First-principles data

According to SevenNet-0 (machine-learned potential), PtPdAu2 (P2/m) has a unit cell volume (Z = 1) of 67.22 Å³.

At the PBEsol level, LaScAl2 (P4/mmm) shows a unit-cell volume (4 atoms) of 89.85 Å³ and a volume per atom of 22.46 Å³.